Computed values

With PBE+D3(BJ), we obtain for WSnS2Se2 (space group P3m1) a cell volume V of 248.4 Å³, a number of formula units Z of 2 and a volume per atom of 20.70 Å³. Calculations on Ga2SrTe4 (space group Cccm) with DFT (r2SCAN) yield a cell volume V (28 atoms) of 946.7 Å³ and a volume per atom of 33.81 Å³. Calculations on cesium nickel bromide (space group P6_3/mmc) with MACE-MPA-0 (machine-learned potential) yield a cell volume V of 330.9 Å³ and a number of atoms in the cell of 10. With DFT (LDA), we obtain for AuAgBeGeS4 (space group I-4) a cell volume V of 299.1 Å³, a number of formula units Z of 2 and a volume per atom of 18.69 Å³.